## Ba2CuSi in Amm2, #38
DFT (r2SCAN) results
E_hull: 47 meV/atom
atomisation energy per atom: 3.45 eV per atom
density of states at the Fermi level: 0.65 per eV per atom
bare Sommerfeld coefficient: 6.16 mJ/(mol K²)
D_calc: 4.90 g/cm3

## LaBi3 in Cmcm, #63
r²SCAN+rVV10 results
E_hull: 75 meV/atom
atomisation energy per atom: 3.56 eV per atom
density of states at the Fermi level: 0.54 per eV per atom
bare Sommerfeld coefficient: 5.08 mJ/(mol K²)
D_calc: 9.81 g/cm3
ΔE_f with SOC: -0.599 eV per atom

## Fe2ZrIn in Pmma, #51
DFT (r2SCAN) results
E_hull: 75 meV/atom
atomisation energy per atom: 4.51 eV per atom
density of states at the Fermi level: 0.54 per eV per atom
bare Sommerfeld coefficient: 5.08 mJ/(mol K²)
D_calc: 7.74 g/cm3

## Ba7Ge3N2 in Cmmm, #65
DFT (r2SCAN) results
E_hull: 111 meV/atom
atomisation energy per atom: 3.52 eV per atom
density of states at the Fermi level: 0.16 per eV per atom
bare Sommerfeld coefficient: 4.4 mJ/(mol K²)
D_calc: 5.29 g/cm3

## Ba2Ag4InGa3 in P-4m2, #115
DFT (r2SCAN) results
E_hull: 56 meV/atom
atomisation energy per atom: 2.96 eV per atom
density of states at the Fermi level: 0.61 per eV per atom
bare Sommerfeld coefficient: 14.4 mJ/(mol K²)
D_calc: 7.04 g/cm3

## LaPt3Ga6 in P21/m, #11
DFT (r2SCAN) results
E_hull: 42 meV/atom
atomisation energy per atom: 4.57 eV per atom
density of states at the Fermi level: 0.32 per eV per atom
bare Sommerfeld coefficient: 7.5 mJ/(mol K²)
D_calc: 10.43 g/cm3
ΔE_f with SOC: -0.761 eV per atom

## PtCu6 in R-3m, #166
DFT (r2SCAN) results
E_hull: 52 meV/atom
atomisation energy per atom: 4.20 eV per atom
density of states at the Fermi level: 0.29 per eV per atom
bare Sommerfeld coefficient: 4.83 mJ/(mol K²)
D_calc: 11.29 g/cm3
ΔE_f with SOC: -0.040 eV per atom

## Pd14AgAu in Amm2, #38
DFT (r2SCAN) results
E_hull: 23 meV/atom
atomisation energy per atom: 3.98 eV per atom
density of states at the Fermi level: 1.13 per eV per atom
bare Sommerfeld coefficient: 42.7 mJ/(mol K²)
D_calc: 12.2 g/cm3
ΔE_f with SOC: -0.005 eV per atom

## ScCo2P2 in P4/nmm, #129
DFT (r2SCAN) results
E_hull: 71 meV/atom
atomisation energy per atom: 4.97 eV per atom
density of states at the Fermi level: 0.45 per eV per atom
bare Sommerfeld coefficient: 5.30 mJ/(mol K²)
D_calc: 5.85 g/cm3

## BiSn4Te3 in I4/mmm, #139
r²SCAN+rVV10 results
E_hull: 40 meV/atom
atomisation energy per atom: 3.16 eV per atom
density of states at the Fermi level: 0.42 per eV per atom
bare Sommerfeld coefficient: 7.92 mJ/(mol K²)
D_calc: 7.07 g/cm3
ΔE_f with SOC: -0.162 eV per atom

## La12Co6Sn in Im-3, #204
DFT (r2SCAN) results
E_hull: 59 meV/atom
atomisation energy per atom: 4.26 eV per atom
density of states at the Fermi level: 0.63 per eV per atom
bare Sommerfeld coefficient: 28.3 mJ/(mol K²)
D_calc: 6.70 g/cm3
ΔE_f with SOC: -0.116 eV per atom

## Ti6CrBi2 in P-62m
DFT (r2SCAN) results
E_hull: 77 meV/atom
atomisation energy per atom: 4.12 eV per atom
density of states at the Fermi level: 0.73 per eV per atom
bare Sommerfeld coefficient: 15.39 mJ/(mol K²)
D_calc: 7.43 g/cm3
ΔE_f with SOC: -0.077 eV per atom

## Sc3CoIn2 in P4/mmm, #123
DFT (r2SCAN) results
E_hull: 1 meV/atom
atomisation energy per atom: 4.10 eV per atom
density of states at the Fermi level: 0.46 per eV per atom
bare Sommerfeld coefficient: 6.48 mJ/(mol K²)
D_calc: 5.81 g/cm3

## ScTiNi in Pnma, #62
DFT (r2SCAN) results
E_hull: 0.0 meV/atom
atomisation energy per atom: 4.81 eV per atom
density of states at the Fermi level: 0.63 per eV per atom
bare Sommerfeld coefficient: 4.47 mJ/(mol K²)
D_calc: 5.01 g/cm3

## Sc6MgAl5 in Cmmm
DFT (r2SCAN) results
E_hull: 1 meV/atom
atomisation energy per atom: 4.08 eV per atom
density of states at the Fermi level: 0.43 per eV per atom
bare Sommerfeld coefficient: 12.1 mJ/(mol K²)
D_calc: 3.01 g/cm3

## HfIrPd2 in P4/mmm, #123
DFT (r2SCAN) results
E_hull: 81 meV/atom
atomisation energy per atom: 6.21 eV per atom
density of states at the Fermi level: 0.72 per eV per atom
bare Sommerfeld coefficient: 6.80 mJ/(mol K²)
D_calc: 15.52 g/cm3
ΔE_f with SOC: -0.785 eV per atom

## SrCaMg2Ni in P4/mmm
DFT (r2SCAN) results
E_hull: 102 meV/atom
atomisation energy per atom: 2.40 eV per atom
density of states at the Fermi level: 0.57 per eV per atom
bare Sommerfeld coefficient: 6.70 mJ/(mol K²)
D_calc: 2.81 g/cm3

## Ni2Cu7 in P-31m, #162
DFT (r2SCAN) results
E_hull: 20 meV/atom
atomisation energy per atom: 4.04 eV per atom
density of states at the Fermi level: 0.48 per eV per atom
bare Sommerfeld coefficient: 10.17 mJ/(mol K²)
D_calc: 9.30 g/cm3

## monoclinic CoSb2 in P21/c
DFT (r2SCAN) results
E_hull: 36 meV/atom
atomisation energy per atom: 3.36 eV per atom
density of states at the Fermi level: 0.11 per eV per atom
bare Sommerfeld coefficient: 0.78 mJ/(mol K²)
D_calc: 8.34 g/cm3
ΔE_f with SOC: -0.088 eV per atom
measured: density 8.34 g/cm³ (300 K), formation enthalpy -54 kJ/mol (298 K)

## Tl3Pb2CrSe6 in C2/m, #12
r²SCAN+rVV10 results
E_hull: 52 meV/atom
atomisation energy per atom: 3.30 eV per atom
density of states at the Fermi level: 0.34 per eV per atom
bare Sommerfeld coefficient: 9.5 mJ/(mol K²)
D_calc: 8.09 g/cm3
ΔE_f with SOC: -0.476 eV per atom

## Sc2CoNi3 in P63/mmc, #194
DFT (r2SCAN) results
E_hull: 45 meV/atom
atomisation energy per atom: 4.85 eV per atom
density of states at the Fermi level: 0.60 per eV per atom
bare Sommerfeld coefficient: 8.46 mJ/(mol K²)
D_calc: 6.61 g/cm3

## Sc2RuGe2 in P4/mbm
DFT (r2SCAN) results
E_hull: 20 meV/atom
atomisation energy per atom: 5.27 eV per atom
density of states at the Fermi level: 0.42 per eV per atom
bare Sommerfeld coefficient: 4.95 mJ/(mol K²)
D_calc: 6.48 g/cm3

## Ti3IrTe6 in R-3, #148
DFT (r2SCAN) results
E_hull: 118 meV/atom
atomisation energy per atom: 4.15 eV per atom
density of states at the Fermi level: 0.53 per eV per atom
bare Sommerfeld coefficient: 12.5 mJ/(mol K²)
D_calc: 7.48 g/cm3
ΔE_f with SOC: -0.657 eV per atom

## ZrMnPd14 in P4/mmm, #123
DFT (r2SCAN) results
E_hull: 24 meV/atom
atomisation energy per atom: 4.47 eV per atom
density of states at the Fermi level: 0.85 per eV per atom
bare Sommerfeld coefficient: 32.0 mJ/(mol K²)
D_calc: 11.16 g/cm3

## Sc4NiCu2Zn in R-3m, #166
DFT (r2SCAN) results
E_hull: 2 meV/atom
atomisation energy per atom: 4.10 eV per atom
density of states at the Fermi level: 0.56 per eV per atom
bare Sommerfeld coefficient: 10.56 mJ/(mol K²)
D_calc: 5.27 g/cm3

## AgTaTe4 in P-1, #2
r²SCAN+rVV10 results
E_hull: 40 meV/atom
atomisation energy per atom: 3.81 eV per atom
density of states at the Fermi level: 0.20 per eV per atom
bare Sommerfeld coefficient: 2.82 mJ/(mol K²)
D_calc: 8.35 g/cm3
ΔE_f with SOC: -0.214 eV per atom

## Ba2Cu3O5 in Immm
DFT (r2SCAN) results
E_hull: 53 meV/atom
atomisation energy per atom: 4.59 eV per atom
density of states at the Fermi level: 0.18 per eV per atom
bare Sommerfeld coefficient: 4.3 mJ/(mol K²)
D_calc: 6.56 g/cm3

## Pd2Cu5Al in Pbam
DFT (r2SCAN) results
E_hull: 35 meV/atom
atomisation energy per atom: 4.19 eV per atom
density of states at the Fermi level: 0.24 per eV per atom
bare Sommerfeld coefficient: 4.56 mJ/(mol K²)
D_calc: 9.18 g/cm3

## YIrSi in Pnma, #62
DFT (r2SCAN) results
E_hull: 0.0 meV/atom
atomisation energy per atom: 6.45 eV per atom
density of states at the Fermi level: 0.33 per eV per atom
bare Sommerfeld coefficient: 2.34 mJ/(mol K²)
D_calc: 9.56 g/cm3
ΔE_f with SOC: -1.136 eV per atom

## MoPd6Cu in P4/mmm
DFT (r2SCAN) results
E_hull: 2 meV/atom
atomisation energy per atom: 4.36 eV per atom
density of states at the Fermi level: 0.54 per eV per atom
bare Sommerfeld coefficient: 10.08 mJ/(mol K²)
D_calc: 11.42 g/cm3

## Y2MgIr3Ga4 in P-4m2, #115
DFT (r2SCAN) results
E_hull: 91 meV/atom
atomisation energy per atom: 4.98 eV per atom
density of states at the Fermi level: 0.51 per eV per atom
bare Sommerfeld coefficient: 12.0 mJ/(mol K²)
D_calc: 9.61 g/cm3
ΔE_f with SOC: -0.705 eV per atom

## La2NiGa3 in Cm, #8
DFT (r2SCAN) results
E_hull: 86 meV/atom
atomisation energy per atom: 4.14 eV per atom
density of states at the Fermi level: 0.67 per eV per atom
bare Sommerfeld coefficient: 9.48 mJ/(mol K²)
D_calc: 7.04 g/cm3